formula  space group  system  method  result
LaTi0.875Ga0.125O3  Pnma  random alloy  r2SCAN+U  mixing energy 2.7 meV/atom; interaction parameter 0.125 eV per shared site; density 6.29 g/cm³
LuNixRh1−xO3 (x = 0.25)  P21/c, No. 14  randomly substituted solid solution  r2SCAN+U  mixing energy -13.7 meV/atom; interaction parameter -0.366 eV per shared site; net spin moment 0.05 μB/atom; density 9.51 g/cm³; volume above Vegard's law 1.2 %